Computed values

AgAlS2(101) (I-42d) on CaF2(111) (Fm-3m) / r2SCAN+rVV10 / work of separation W_sep 0.784 J m⁻² / shortest interatomic distance across the interface 1.72 Å / interface dipole (ID) 1.83 eV
Pm-3m FeNi3(110) on Fm-3m MgO(100) / r2SCAN+rVV10 (remark: this method failed a lab check: work of separation) / work of separation W_sep 1.02 J m⁻²
CuAu3(111) (Pm-3m) on Ru(0001) (P6_3/mmc), fit 2 / r2SCAN+rVV10 / work of separation W_sep 3.37 J m⁻² / shortest interatomic distance across the interface 2.59 Å / Φ(CuAu3) − Φ(Ru) 0.0506 eV
B-ended rhombohedral MoB2-structured MoB2(0001)–Ir(001) interface / r2SCAN+rVV10 / work of separation W_sep 5.01 J m⁻² / W_adh (upper limit 2 × metal surface energy) 5.01 J m⁻² / wetting angle 66 degrees / equilibrium interface separation deq 1.89 Å
CuAu3(110) (Pm-3m) on Bi2S3(100) (Pnma) / r2SCAN+rVV10 (remark: this method failed a lab check: work of separation) / work of separation W_sep 0.90 J m⁻²
Ta2GaC(0001) (P6_3/mmc) on Sr2Ge(100) (Pnma) / r2SCAN+rVV10 (remark: this method failed a lab check: work of separation) / work of separation W_sep 1.51 J m⁻²
I4/mmm MoSi2(001) on Fm-3m Cs2PbCl6(100) / r2SCAN+rVV10 (remark: this method failed a lab check: work of separation) / work of separation W_sep 0.436 J m⁻²
PbS(100) (Fm-3m) on CuGaO2(01-12) (R-3m) / r2SCAN+rVV10 / work of separation W_sep 0.687 J m⁻² / shortest interatomic distance across the interface 2.63 Å / interface dipole (ID) -0.717 eV